First-principles data

According to OFR2, MoCo3Si5 (P3m1) has a theoretical VBM–CBM gap of 0.00 eV.
At the r²SCAN level, Zr2ZnGa (P21/m) shows a number of 4p electrons per gallium atom in filled states of 2.8 and an occupied Ga 4p band centre relative to E_F of -2.18 eV.
According to HSE, Ca2Ir4InGe3 (P-4m2, #115) has a volume of 18.6 Å³ per atom.
At the r²SCAN level, ZrNbSe2 (P-6m2, #187) shows a density of 7.50 g/cm^3, an E_compound − E_competing phases of 155 meV atom⁻¹, a cohesive energy of 5.37 eV/atom and a DOS(E_F) of 0.59 per eV per atom.
According to r²SCAN, Ca36N11HTe18 (C2) has a total magnetic moment per atom of 0.00 μ_B/atom.
At the r²SCAN level, Nb3TaTiMo2 (R3m, #160) (1:1 superlattice) shows a volume of 17.1 Å³ per atom.
At the r²SCAN+U level, SrCa7Mn6Cr2O23 (P1, #1) shows a total magnetic moment per atom of 0.15 μ_B/atom.
According to r²SCAN+U, CuCr3(PO4)4 (Pm, #6) has a theoretical VBM–CBM gap of 0.07 eV.
At the r²SCAN+rVV10 level, ordered KHg0.5Cd0.5Sb (P-6m2, #187) shows a density of 5.26 g/cm^3, an E_compound − E_competing phases of 14 meV atom⁻¹, a cohesive energy of 2.05 eV/atom and a DOS(E_F) of 0.02 per eV per atom.
At the GGA-PBEsol level, SrCoF6 (R-3m, #166) shows a total magnetic moment per atom of 0.12 μ_B/atom.
According to r²SCAN, CaZrCu4Al2 (P-6m2, #187) has a volume-specific absorption cross-section σ_abs/V of a small sphere in H₂O (400–700 nm) of 15 μm²/μm³ and a volume-specific absorption cross-section σ_abs/V of a small sphere in H₂O (700–1350 nm) of 7.8 μm²/μm³.
According to r²SCAN+rVV10, C2H9NO6P2 (P-1, #2) has an elastic tensor component C44 of 8.8 GPa, an elastic tensor component C55 of 8.6 GPa, an elastic tensor component C66 of 15.7 GPa, an elastic tensor component C14 of 1.2 GPa, an elastic tensor component C15 of 4.8 GPa and an elastic tensor component C16 of -5.2 GPa.
At the HSE level, a Ti-for-Si substitution next to a Ge-for-Si substitution (Ti_Si–Ge_Si) in beta-Si3N4 (P63/m, #176) (remark: Ge_Si–Ti_Si(-3) has rearranged away from the named sites; some electrons of Ge_Si–Ti_Si(-3) may be the host's own) shows a transition level ε(−/3−) measured from the VBM of 5.02 eV and a transition level ε(−/3−) measured down from the CBM of 0.76 eV.
According to r²SCAN+rVV10, TlCuTe (P-6m2, #187) has a zz component of the Te electric-field-gradient tensor in its principal axis system of -4.87 ×10²¹ V/m² and an asymmetry parameter of the electric field gradient at Te of 0.00.
According to r²SCAN, a C-for-O substitution (C_O) in a-ZrSiO4 (site average, E_F − E_V = 0, references: C (graphite), O2 (molecule)) (remark: the same calculation in HSE06 failed its lab check; a learned potential made the glass) has a formation energy E^f[X^q] at q = +2 of 3.49 eV, a formation energy E^f[X^q] at q = +1 of 5.64 eV, a formation energy E^f[X^q] at q = 0 of 8.13 eV, a formation energy E^f[X^q] at q = -1 of 11.05 eV and a formation energy E^f[X^q] at q = -2 of 14.11 eV.
According to r²SCAN, Ca2TiIr3 (P63/mmc, #194) has a compression modulus of 147 GPa.
At the r²SCAN level, FeCrGeSe4 (P4122, #91) shows a density of electronic states at ε_F of 0.17 per eV per atom.
According to r²SCAN, a chemically disordered alloy of LiTa0.75Nb0.25O3 (R3c, #161) has an E_form of -2.91 eV/atom.
According to r²SCAN+SOC, p-type transport in Ba6Mg7F26 (Immm, #71) (remark: The holes are so heavy that they may hop rather than move in bands, which the calculation assumes) has a thermopower S with 1e+18 carriers/cm³ at 300 K of 710 uV/K, a thermopower S with 1e+19 carriers/cm³ at 300 K of 512 uV/K, a thermopower S with 1e+20 carriers/cm³ at 300 K of 313 uV/K and a thermopower S with 1e+21 carriers/cm³ at 300 K of 108 uV/K.
At the GGA-PBEsol level, Ge7Si (P-4m2) (+2% uniaxial strain along [100]) shows a volume of 22.8 Å³ per atom.
At the r²SCAN+rVV10 level, layered Cs3Sb2I9 shows a compression modulus of 14 GPa.
At the r²SCAN level, Ta2FePt (P4/mmm, #123) shows a density of states at the Fermi energy including spin-orbit interaction of 0.55 per eV per atom and a cohesive energy with SOC of 6.49 eV/atom.
At the LDA level, U2Cu2In (P4/mbm, #127) (remark: not the ground state) shows a DOS near E_F (about ±0.2 eV) of 2.255 states/eV per atom, a near-E_F spin polarization of 62.06 % and a maximum spin magnetic moment on a single atom of 2.047 μB.
According to r²SCAN, ZrCoNiIn (F-43m, #216) has a wavelength of the dip in R(λ) of 500 nm and a minimum reflectance of the dip of 37 %.
At the r²SCAN+SOC level, TaSi (Pnma, #62) (uniaxial [001] strain of -1%) shows a theoretical VBM–CBM gap of 0.00 eV.
According to r²SCAN, Ba(O2)3 (C2/c, #15) has a phonon band centre of 310 cm⁻¹, a first-moment Debye temperature of 594 K, a maximum phonon gap of 841 cm⁻¹, a zero-point energy of 57.6 meV atom⁻¹ and a specific heat capacity at constant volume c_V (T = 298 K) of 0.616 J/g·K.
According to r²SCAN, a (0001)-oriented Y2Sc2Zr2BeB11 surface (P-6m2, #187) has a surface energy σ of 2.60 J m⁻².
At the r²SCAN level, Sr4Al6CrO16 (I-4m2) shows a refractive index n_⊥ for polarisation normal to c of 1.623 and a refractive index for light polarized along the c axis of 1.628.
At the r²SCAN level, Zr2B (Cmcm, #63) shows a bare plasma frequency ω_pl of 4.09 eV, a Fermi-surface rms average of v_F of 4.00 ×10⁵ m/s, a ρ_0 × λ of 12.7 ×10⁻¹⁶ Ω m², a smallest intraband plasma frequency of 2.45 eV, a maximum plasma frequency of 5.30 eV and a best-axis ρλ of 8.12 ×10⁻¹⁶ Ω m².
According to r²SCAN+rVV10, Rb3K3MgBr8 (R-3m) has an in-plane (ab) electron effective mass of 0.43 m₀ and an electron effective mass along [001] of 0.44 m₀.
At the GGA-PBEsol level, L12 Ni3Si (uniaxial [110] strain of -1%) shows a volume of 10.3 Å³ per atom.
At the r²SCAN+U level, Na1.5Li1.5CrF6 garnet (remark: without LO-TO splitting) shows a maximum zone-center phonon frequency (no LO-TO splitting) of 628 cm⁻¹.